Simulation summary

ZnNiCo₂ (P4mm, tetragonal) by r²SCAN → resistivity times mean free path along worst axis 28.6 ×10⁻¹⁶ Ω m²
Y8PdGa2 (C2/m) by r²SCAN → resistivity times mean free path along worst axis 41.1 ×10⁻¹⁶ Ω m²
AlZnTi₄N₂ (P-6m2, hexagonal) by r²SCAN → resistivity times mean free path along worst axis 36.3 ×10⁻¹⁶ Ω m²
Ga₅Ta₆ (P6₃/mmc, hexagonal) by r²SCAN → resistivity times mean free path along worst axis 24.1 ×10⁻¹⁶ Ω m²
Pa₂RbCs₂O₇ (I4/mmm, tetragonal) by r²SCAN → resistivity times mean free path along worst axis 175 ×10⁻¹⁶ Ω m²
CrFe3 (Cmmm) by r²SCAN → resistivity times mean free path along worst axis 14.6 ×10⁻¹⁶ Ω m², spin polarisation of current 34 %
LaAu2AlGe (P4/nmm) by r²SCAN → resistivity times mean free path along worst axis 21.2 ×10⁻¹⁶ Ω m²
Hf3Ru4Sn (Pmmm) by r²SCAN → resistivity times mean free path along worst axis 163 ×10⁻¹⁶ Ω m²